r2SCAN meta-GGA predicts that orthorhombic Nb4V2Si5 (Ibam) has a distance to the convex hull of 0.0 meV/atom, a cohesive energy per atom of 5.99 eV atom⁻¹, a total density of states (TDOS) at EF of 0.56 per eV per atom, a bare linear specific-heat coefficient γb of 14.6 mJ/(mol K²) and a volumetric mass density of 6.35 g/cm^3.